Computed values

At the r2SCAN+rVV10 level, a film of Nb$_{3}$Ge (100) [Pm-3n] on Ba$_{3}$GeO (010) [Pnma] (remark: this method failed a lab check: work of separation) shows a work of separation of 1.73 J/m².
At the r2SCAN level, tetragonal Sn$_{3}$GaMg$_{4}$Sr$_{2}$ in P-4m2 shows a states at Fermi level with spin-orbit coupling of 0.30 per eV per atom.
At the r2SCAN level, trigonal Sn$_{2}$AuMn in P-3m1 shows an electrons per atom (filled shells, Sn 5p) of 2.8 and a band centre from the Fermi level (filled shells, Sn 5p) of -3.15 eV.
According to PBEsol, cubic NiInSb in F-43m has a lowest optical phonon at the zone centre (negative if imaginary) of 142.9 cm⁻¹, an electron-phonon coupling constant λ of 0.247 and an electrons' mean free path at 300 K of 12.91 nm.
According to r2SCAN+rVV10, amorphous (Y$_{0.52}$La$_{0.48}$)$_{2}$O$_{3}$ (remark: a learned potential made the glass) has a density of 5.633 g/cm³, a Young's modulus of 91.579 GPa, a mean coordination of the cations of 6.090, a mean bond length of 2.360 Å and a formation energy of -3.718 eV/atom.
According to PBEsol+DMFT, orthorhombic VZr$_{3}$N$_{2}$ in Amm2 has a largest lasting moment of a d shell in the paramagnet of 0.378 μB, a largest instantaneous moment of a d shell of 1.879 μB and a mass enhancement of the quasiparticles of 1.249.
According to r2SCAN, hexagonal Ga$_{2}$Au$_{2}$HfSc in P-6m2 has an interband ε2 (0.5 eV) of 28, an interband ε2 (0.75 eV) of 29, an interband ε2 (1 eV) of 23, an interband ε2 (1.25 eV) of 21, an interband ε2 (1.5 eV) of 16 and an interband ε2 (2 eV) of 23.
According to PET-OMAD-S (machine-learned potential), In4AlN5 in R3m (remark: without LO-TO splitting) has a top optical phonon of 737 cm-1.
According to r2SCAN with HSE06 band edges, F incorporated on the S sublattice (F$_{S}$) in orthorhombic Zn$_{2}$HgS$_{3}$ in Fdd2 (site 16b at 0.02 0.42 0.62) has a zero phonon line (hole capture at charge -1) of 1.13 eV, a relaxation energy (hole capture at charge -1) of 0.50 eV, a mean phonon energy (hole capture at charge -1) of 19 meV, a lower bound on the Huang Rhys factor (hole capture at charge -1) of 26.1, a classical barrier to nonradiative capture (hole capture at charge -1) of 0.20 eV and an emission peak if radiative (hole capture at charge -1) of 0.63 eV.
According to HSE06, N incorporated on the O sublattice (N$_{O}$) in monoclinic Ti$_{2}$La$_{2}$SiO$_{9}$ in C2/m (site 4i at 0.47 0 0.81) has a transition level above valence band (+3/+2) of 1.51 eV and a transition level below conduction band (+3/+2) of 2.74 eV.
According to r2SCAN, monoclinic SnMgNd$_{2}$O$_{6}$ in P2$_{1}$/c has a rms displacement along one axis at 298 K (Nd) of 0.068 Å, a rms displacement along one axis at 298 K (Mg) of 0.069 Å, a rms displacement along one axis at 298 K (Sn) of 0.056 Å and a rms displacement along one axis at 298 K (O) of 0.079 Å.
According to r2SCAN, monoclinic PdCa$_{2}$Si$_{2}$ in C2/m has a mean Bader charge (Ca) of 1.36 e, a mean Bader charge (Pd) of -1.01 e and a mean Bader charge (Si) of -0.85 e.